Computed values

Calculations on barium metavanadate (Pnma, orthorhombic) with DFT (r2SCAN) yield a net magnetic moment of 0.00 μB/formula unit.